Calculated properties

According to r²SCAN+rVV10, Ba4PI4F (space group I222, no. 23) has a unit cell volume of 810.0 Å³ and a number of formula units Z of 2.
At the PET-OMat-S (machine-learned potential) level, Cs2CuNiCl6 (space group P-3m1, no. 164) shows a cell volume V of 278.9 Å³ and a number of formula units Z of 1.
According to PBEsol, ScZrRh2 (space group Fm-3m) has a cell volume V of 267.9 Å³, a number of formula units Z of 4 and a volume per atom of 16.74 Å³.
At the PET-OMat-S (machine-learned potential) level, GaAl5N6 (space group P3m1, no. 156) shows a conventional cell volume (12 atoms) of 129.8 Å³.
At the SevenNet-0+D3(BJ) (machine-learned potential) level, BiAl3O6 (space group R3, no. 146) shows a unit cell volume (hexagonal axes) of 297.5 Å³ and a number of atoms in the cell of 30.
At the r²SCAN+rVV10 level, CdZn3S4 (space group I-42m) shows a conventional cell volume of 330.1 Å³ and a number of formula units Z of 2.
According to r²SCAN, NbCo2Al3 (space group P4/mmm, no. 123) has a conventional cell volume of 78.05 Å³, a number of atoms in the cell of 6 and a volume per atom of 13.01 Å³.
According to r²SCAN, AgCuPbSiTe4 (space group I-4, no. 82) has a volume of the unit cell (Z = 2) of 506.2 Å³.
At the PBE+D3(BJ) level, InSbTe3 (space group C2/m, no. 12) shows a unit cell volume of 616.5 Å³ and a number of atoms in the cell of 20.
At the MACE-MPA-0 (machine-learned potential) level, GeSiO4 (space group P-6m2, no. 187) shows a unit cell volume (12 atoms) of 230.7 Å³.
At the MACE-MPA-0 (machine-learned potential) level, delafossite LaCuO2 (space group R-3m) shows a volume of the conventional unit cell (hexagonal axes) of 221.1 Å³, a number of formula units Z of 3 and a volume per atom of 18.42 Å³.
According to PET-MAD-S 1.6 (machine-learned potential), CsRb3Na4Se2Te2 (space group I4mm) has a unit cell volume of 830.2 Å³, a number of atoms in the cell of 24 and a volume per atom of 34.59 Å³.
At the PBE level, Sc3CuRu2 (space group P-3m1) shows a volume of the unit cell of 100.4 Å³, a number of atoms in the cell of 6 and a volume per atom of 16.73 Å³.
At the r²SCAN+D3(BJ) level, Y6Rh2Al5ZnGe4 (space group Amm2, no. 38) shows a volume of the unit cell (36 atoms) of 696.1 Å³.
At the revPBE+D3 level, Y5Pb3 (space group P63/mcm, no. 193) shows a unit-cell volume (Z = 2) of 452.6 Å³ and a volume per atom of 28.29 Å³.
At the LDA level, In2AlN3 (space group P3m1, no. 156) shows a unit cell volume (Z = 1) of 80.09 Å³.
According to r²SCAN, Be3Mn4Si3O12S (space group P-43n, no. 218) (remark: not the ground state) has a volume of the unit cell (46 atoms) of 566.4 Å³ and a volume per atom of 12.31 Å³.
According to PBE, ScInN2 (space group P4/mmm) has a unit-cell volume of 49.23 Å³, a number of formula units Z of 1 and a volume per atom of 12.31 Å³.
At the PBE level, RbAgGeF6 (space group P3m1, no. 156) shows a conventional cell volume (9 atoms) of 154.4 Å³.
According to TPSS, PdNiCuIn (space group I-4m2, no. 119) has a volume of the unit cell (8 atoms) of 113.4 Å³ and a volume per atom of 14.17 Å³.
According to HSE06, BaGeAs (space group P-6m2, no. 187) has a cell volume (Z = 1) of 87.32 Å³ and a volume per atom of 29.11 Å³.
According to HSE06, AgHf2O3(BO3) (space group P21/c) has a volume of the unit cell (Z = 4) of 456.4 Å³.
At the SevenNet-l3i5 (machine-learned potential) level, AgInSTe (space group R3m) shows a volume of the conventional unit cell (hexagonal axes) of 287.8 Å³ and a number of formula units Z of 3.
At the r²SCAN level, YFO (YFeO3) (space group R-3c, no. 167) shows a conventional cell volume (hexagonal axes, Z = 6) of 337.2 Å³ and a volume per atom of 11.24 Å³.